Calculated properties

monoclinic VMoAs₄ in Cm by r2SCAN → C11 299 GPa, C12 66.2 GPa, C13 64.5 GPa, C22 228 GPa, C23 88.6 GPa, C33 252 GPa
P42/n Ag4SiO4(101) on P63mc MgTe(10-10) by r²SCAN+rVV10 with HSE06 band edges → valence band offset E_v(film) − E_v(substrate) -0.16 eV, conduction band offset E_c(film) − E_c(substrate) -1.48 eV
delafossite LaCuO2 in R-3m by HSE06+D3 → ΔH_f -2.38 eV per atom
monoclinic TbYO₂(O₂) in Cm by r2SCAN → conduction-band effective mass 1.30 m₀
monoclinic C₄H₆O₄Zn in P2₁/c by r²SCAN+rVV10 → ΔH_f -0.76 eV per atom
HgInSe in P-6m2, on the lattice of HgAlSe by MVS → density of states within about 0.2 eV of the Fermi energy 0.176 states/eV per atom
Pb3PoO4Br2 in Amm2 by r2SCAN → ΔE_hull 0.0 meV/atom, cohesive energy (E_coh) 3.71 eV per atom, density 8.29 g/cc, formation energy with SOC -1.102 eV per atom
body-centered cubic Nb(100)/ferroelectric orthorhombic HfO₂(100) by r²SCAN+rVV10 → shortest interatomic distance across the interface 2.05 Å, interface dipole -0.205 eV